Calculated properties

crystal & space group & theory & result \\
\hline
AlGa₂N₃ & Cc, no. 9 & GGA-PBEsol & unit cell volume (Z = 4) 265.5 Å³; volume per atom 11.06 Å³ \\
ZrSnS₂Se₂ & P2/m, no. 10 & PBE+D3(BJ) & volume of the conventional unit cell 141.8 Å³; number of atoms in the cell 6; volume per atom 23.63 Å³ \\
AlTaO₄ & I4₁md, no. 109 & r²SCAN & conventional cell volume (Z = 4) 247.4 Å³ \\
Sr₄CoFeGa₂As₂O₆ & P-4m2, no. 115 & r²SCAN & cell volume 244.5 Å³; number of formula units Z 1 \\
Mn₃Co & P4/mmm, no. 123 & r²SCAN & volume of the unit cell 51.68 Å³; number of formula units Z 1 \\
BaAgIn₄ & Cmcm, no. 63 & r²SCAN & unit-cell volume 653.8 Å³; number of atoms in the cell 24; volume per atom 27.24 Å³ \\
Sn₃WO₈ & Immm, no. 71 & PET-OMAD-S (machine-learned potential) & cell volume 295.3 Å³; number of formula units Z 2 \\
Sc₈BiSbTe₆ & Fmm2, no. 42 & SevenNet-0 (machine-learned potential) & conventional cell volume (Z = 4) 1661 Å³ \\
CaMgF₄ & C2/c, no. 15 & r²SCAN & unit cell volume 292.3 Å³; number of formula units Z 4 \\
ordered CuSiAsSe₀.₂₅S₀.₇₅ & Pm, no. 6 & HSE & unit cell volume 315.2 Å³; number of atoms in the cell 16 \\
In₃Ga₂AlP₆ & Cm, no. 8 & PET-OMAD-S (machine-learned potential) & conventional cell volume 545.5 Å³; number of atoms in the cell 24; volume per atom 22.73 Å³ \\
Cu3Au-type VIr₃ & - & WC & unit-cell volume (Z = 1) 55.06 Å³ \\